First-principles data

1. orthorhombic CuFe2S3: DFT-r2SCAN 50 K vibrational entropy 18.6 J/(mol K), 100 K vibrational entropy 56.4 J/(mol K), 200 K vibrational entropy 124.2 J/(mol K), 298 K vibrational entropy 175.2 J/(mol K), 600 K vibrational entropy 273.6 J/(mol K), 1000 K vibrational entropy 348.6 J/(mol K) [experiment: standard entropy = 205 J/(mol K) (cubanite, 298 K)]
2. Ca6Sn2NH (space group Fm-3m): DFT-r2SCAN 50 K vibrational entropy 33 J/(mol K), 100 K vibrational entropy 106 J/(mol K), 200 K vibrational entropy 223 J/(mol K), 298 K vibrational entropy 305 J/(mol K), 600 K vibrational entropy 466 J/(mol K), 1000 K vibrational entropy 590 J/(mol K)
3. CaYMo2O8 (space group I-4): r²SCAN+U 50 K vibrational entropy 17 J/(mol K), 100 K vibrational entropy 62 J/(mol K), 200 K vibrational entropy 162 J/(mol K), 298 K vibrational entropy 244 J/(mol K), 600 K vibrational entropy 421 J/(mol K), 1000 K vibrational entropy 566 J/(mol K)
4. MoTeSe (space group R3m): r²SCAN+rVV10 50 K vibrational entropy 9.0 J/(mol K), 100 K vibrational entropy 30.9 J/(mol K), 200 K vibrational entropy 69.3 J/(mol K), 298 K vibrational entropy 96.3 J/(mol K), 600 K vibrational entropy 146.4 J/(mol K), 1000 K vibrational entropy 184.2 J/(mol K)